SevenNet-0 (machine-learned potential) predicts that CaHgC2O6 (R-3) has a volume of the unit cell (hexagonal axes) of 383.5 Å³, a number of atoms in the cell of 30 and a volume per atom of 12.78 Å³.